Calculations on the Co5Ge3 (221) surface (space group No. 65) (top layer CoGe, then Co3Ge) with r2SCAN meta-GGA yield an atom-projected moment m of the Co atoms closest to the surface of 1.33 Bohr magnetons.

With r2SCAN+rVV10, we obtain for amorphous Si54Al26La14B6 oxynitride with 45% N (remark: a learned potential made the glass) a specific heat capacity in the harmonic approximation at 100 K of 0.191 J/g·K, a specific heat capacity in the harmonic approximation at 150 K of 0.313 J/g·K, a specific heat capacity in the harmonic approximation at 200 K of 0.420 J/g·K, a specific heat capacity in the harmonic approximation at 250 K of 0.510 J/g·K, a specific heat capacity in the harmonic approximation at 300 K of 0.585 J/g·K and a specific heat capacity in the harmonic approximation at 400 K of 0.694 J/g·K.

Calculations on C8H5N5 (space group No. 2) with HSE06 hybrid DFT yield a calculated minimum direct band gap of 4.38 eV and a calculated band gap with SOC of 4.36 eV.

Calculations on CuNi2O4 (space group No. 227) with r2SCAN meta-GGA yield a calculated energy band gap of 0.00 eV.

Calculations on tin ditelluride (space group No. 72) with r2SCAN+rVV10 yield an energy above the convex hull of 101 meV atom⁻¹, a cohesive energy per atom of 2.92 eV per atom, a D_calc of 5.27 g/cc and an energy of formation including the spin-orbit interaction of -0.094 eV per atom.

Calculations on the (40-1) surface of La3Ag4Si2 (space group C2/m) (ending in Ag over AgSi) with r2SCAN meta-GGA yield an outward displacement of the outermost Ag atoms relative to the slab centre of -0.33 Å.

With r2SCAN meta-GGA, we obtain for Sc2MgIn (space group No. 225) a modulus of elasticity in shear of 29.6 GPa, an elastic modulus (E) of 77.1 GPa, a Poisson's ratio ν of 0.30, a D_calc of 4.25 g/cc, a bulk modulus under hydrostatic loading of 64.6 GPa and a universal anisotropy index A^U of 9.7.

Calculations on LaBiSnO6 (space group No. 163) (calculated at 600 K) with r2SCAN meta-GGA yield an a-axis lattice thermal conductivity of 3.5 W m⁻¹ K⁻¹, a b-axis lattice thermal conductivity of 3.5 W m⁻¹ K⁻¹ and a c-axis phonon thermal conductivity k_ph of 2.6 W m⁻¹ K⁻¹.